{"formula": "GeBiSbTe4", "sg": "No. 160", "xc": "DFT-LDA", "unit-cell volume (hexagonal axes) [Å³]": 637.1, "number of atoms in the cell": 21}
{"formula": "CrMnCsS2", "sg": "No. 66", "xc": "r2SCAN meta-GGA", "cell volume (20 atoms) [Å³]": 474.2}